We ran HISS+SOC on BaSrTe2O8 in R-3 and found that its unit cell volume (hexagonal axes) is 613.8 Å³ and its number of formula units Z is 3. When Ca2WS5 in C2 is calculated with r2SCAN meta-GGA, the unit cell volume (16 atoms) is 424.0 Å³ and the volume per atom is 26.50 Å³. We ran SevenNet-l3i5 (machine-learned potential) on SrPbHfTiO6 in I-4 and found that its unit cell volume is 263.8 Å³ and its number of atoms in the cell is 20. When Fe4Ir in I4/m is calculated with DFT (PBEsol), the unit cell volume (Z = 2) is 117.8 Å³. When HoCoFeCl7 in P-1 is calculated with r²SCAN+U+rVV10, the unit cell volume (20 atoms) is 455.2 Å³. When In3AlP2As2 in Cmm2 is calculated with DFT (PBEsol), the unit cell volume is 405.4 Å³ and the number of formula units Z is 2. When YBiIrO5 in Pmm2 is calculated with r²SCAN+rVV10, the unit cell volume is 840.3 Å³, the number of atoms in the cell is 64 and the volume per atom is 13.13 Å³. We ran r2SCAN meta-GGA on PbSnSTe in Pmm2 and found that its unit cell volume (Z = 1) is 125.4 Å³. We ran PET-OMat-S (machine-learned potential) on Ca2RuPt3 in R-3m and found that its unit cell volume (hexagonal axes, 18 atoms) is 336.8 Å³ and its volume per atom is 18.71 Å³. We ran r²SCAN+D3(BJ) on SnZr3S8 in C2/m and found that its unit cell volume (Z = 2) is 549.2 Å³. When V5AlB2 in I4/mcm is calculated with r2SCAN meta-GGA, the unit cell volume is 369.6 Å³ and the number of formula units Z is 4. We ran DFT (PBE) on Mo2ZrN3 in P-6m2 and found that its unit cell volume (12 atoms) is 128.9 Å³ and its volume per atom is 10.74 Å³. When Cr2UVO8 in Cmmm is calculated with r²SCAN+U, the unit cell volume is 262.8 Å³, the number of formula units Z is 2 and the volume per atom is 10.95 Å³. We ran DFT (PBE) on Mo5CoB4 in P4/m and found that its unit cell volume (10 atoms) is 109.3 Å³. When WGeSi in I4mm is calculated with DFT (PBEsol), the unit cell volume is 85.01 Å³, the number of formula units Z is 2 and the volume per atom is 14.17 Å³. We ran DFT (PBE) on WTeO6 in P4mm and found that its unit cell volume is 116.1 Å³ and its number of formula units Z is 1. When Ti3HfCN3 in P4mm is calculated with SevenNet-l3i5 (machine-learned potential), the unit cell volume (Z = 1) is 83.20 Å³. We ran DFT-LDA on rock-salt NbC in Fm-3m and found that its unit cell volume (8 atoms) is 86.68 Å³ and its volume per atom is 10.83 Å³. When Nb5Cr4Fe in P4/mmm is calculated with SevenNet-l3i5 (machine-learned potential), the unit cell volume is 148.3 Å³ and the number of formula units Z is 1. We ran r²SCAN+rVV10 on CaAg2Sn in Fm-3m and found that its unit cell volume (16 atoms) is 337.3 Å³. We ran r2SCAN meta-GGA on Sn2SSe in R-3m and found that its unit cell volume (hexagonal axes) is 308.6 Å³ and its number of atoms in the cell is 12. We ran DFT (PBEsol) on In2Al3GaAs4P2 in Cm and found that its unit cell volume (24 atoms) is 567.2 Å³. We ran MACE-MPA-0 (machine-learned potential) on CaCoOS in Cmc21 and found that its unit cell volume is 270.5 Å³ and its number of atoms in the cell is 16. We ran DFT (PBEsol) on V2GeO4F2 in Pnma and found that its unit cell volume (Z = 4) is 403.6 Å³ and its volume per atom is 11.21 Å³.